HgAg2SiS4 (Pmn2_1, no. 31) / DFT-PBEsol / electron effective mass m*: 0.15 m_e
KCNS (Pbcm, no. 57) / DFT-r2SCAN (remark: doubtful) / electron effective mass m*: 0.86 m_e
FeGe2O4 (Imma, no. 74) / r2SCAN+U / electron effective mass m*: 1.10 m_e
C12H14Cl4N4O2Pt (P-1, no. 2), P = 4.5 GPa / HSE06+D3(BJ) / electron effective mass m*: 2.53 m_e